amorphous ZnSnO3, H on O's site, mean over sites by r2SCAN meta-GGA (remark: the same calculation in HSE06 failed its lab check; a learned potential made the glass; only 2 of 6 sites gave a value) => (+/0) thermodynamic transition level above the valence band edge 2.07 eV, (0/−) thermodynamic transition level above the valence band edge 1.27 eV
FeYbSiO<sub>5</sub> (P-1) by r2SCAN meta-GGA (remark: the magnetic order is undecided) => net magnetization 0.08 μB/atom
Ag<sub>3</sub>PSe<sub>4</sub> (Pmn2<sub>1</sub>) by r2SCAN meta-GGA => energy spacing of the two uppermost valence bands 0.00 eV
In<sub>2</sub>O<sub>3</sub> (C2/m), uniaxial strain ∥ [100]: +3% by r2SCAN+D4 => calculated band-gap energy 1.22 eV; vs experiment: unstrained In2O3 (Ia-3): band gap 2.7 eV